DFT results

Within r²SCAN, TiTa2Mo3 (P4/mmm, tetragonal) is found to have a volume of the unit cell (Z = 1) of 98.11 Å³.